Formula	Space group	Theory	Result
Zr2Sn	I4/mmm	PBEsol	cell volume V 130.7 Å³; number of formula units Z 2
chalcopyrite LiInSe2	-	r2SCAN+rVV10	volume of the conventional unit cell (Z = 4) 413.1 Å³
KCdP	No. 194	HSEsol	volume of the conventional unit cell 162.7 Å³; number of formula units Z 2
spinel MgFe2O4	-	r2SCAN+U	cell volume 607.0 Å³; number of atoms in the cell 56
TaCo5	Cmmm	PET-OMat-S (machine-learned potential)	cell volume V 140.8 Å³; number of atoms in the cell 12; volume per atom 11.73 Å³
RbCuO2	No. 63	r2SCAN+rVV10	unit cell volume 302.2 Å³; number of formula units Z 4
ZrNbMoN5	No. 36	r²SCAN	unit cell volume (32 atoms) 425.0 Å³
CdSn5S6	Pm	r2SCAN+rVV10	volume of the conventional unit cell (Z = 1) 284.0 Å³
ZrZnAg	I4mm	AM05	volume of the unit cell (Z = 2) 104.1 Å³; volume per atom 17.35 Å³
Sn3Si7	I-4m2	LDA	unit cell volume 469.9 Å³; number of formula units Z 2
Ti2GaN	No. 194	r2SCAN+D4	unit cell volume 102.3 Å³; number of atoms in the cell 8
FrKI2	R-3m	TPSS	conventional cell volume (hexagonal axes) 668.7 Å³; number of formula units Z 3
RbTmS2	No. 166	r2SCAN+rVV10	cell volume V (hexagonal axes, Z = 3) 312.5 Å³
Sc3Ge4	No. 63	revTPSS	conventional cell volume 520.8 Å³; number of atoms in the cell 28
A-type Y2O3	P-3m1	r2SCAN+rVV10	unit cell volume 67.05 Å³; number of atoms in the cell 5
AgZn2InTe4	No. 121	r2SCAN+rVV10	unit cell volume 490.7 Å³; number of atoms in the cell 16; volume per atom 30.67 Å³
Al2CO	No. 122	LDA	unit cell volume 173.6 Å³; number of formula units Z 4
Mn7Ni2Bi8	No. 164	r2SCAN+rVV10	volume of the conventional unit cell (17 atoms) 378.9 Å³
K6OTe2	No. 225	MS0	unit cell volume 1241 Å³; number of atoms in the cell 36
RbAsTe2	No. 160	r²SCAN	unit cell volume (hexagonal axes, 12 atoms) 408.9 Å³; volume per atom 34.08 Å³
CoAl	No. 166	CHGNet 0.3.0 (machine-learned potential)	cell volume V (hexagonal axes) 156.7 Å³; number of atoms in the cell 12; volume per atom 13.05 Å³
LaYScGaC	No. 47	PBEsol	cell volume (15 atoms) 330.1 Å³
MgPdGa	No. 62	r²SCAN	cell volume (Z = 4) 197.8 Å³
Cu5Au2Zn5	No. 12	r²SCAN	unit cell volume 321.4 Å³; number of atoms in the cell 24